Simulation summary

With r²SCAN, we obtain for AcAg2Ge2 (actinium silver germanide) (I4/mmm) an energy above hull of 0.0 meV/atom, a cohesive energy of 3.89 eV/atom, a states at Fermi level of 0.25 per eV per atom, an unenhanced Sommerfeld coefficient of 3.00 mJ/(mol K²), a density of 8.86 g/cm³ and a formation energy with spin-orbit coupling of -0.486 eV/atom. With r²SCAN, we obtain for Y4CoB14 (yttrium cobalt boride) (P4/mnc) an energy above hull of 0.0 meV/atom, a cohesive energy of 6.34 eV/atom, a states at Fermi level of 0.26 per eV per atom, an unenhanced Sommerfeld coefficient of 11.4 mJ/(mol K²) and a density of 4.81 g/cm³. Calculations on PbSb2Po4 (R-3m) with r²SCAN+rVV10 yield a cohesive energy of 2.76 eV/atom, a states at Fermi level of 0.003 per eV per atom, an unenhanced Sommerfeld coefficient of 0.042 mJ/(mol K²) and a density of 8.74 g/cm³. With r²SCAN, we obtain for La3ZnGe (lanthanum zinc germanide) (P-1) an energy above hull of 88 meV/atom, a cohesive energy of 3.94 eV/atom, a states at Fermi level of 0.77 per eV per atom, an unenhanced Sommerfeld coefficient of 9.10 mJ/(mol K²) and a density of 6.16 g/cm³.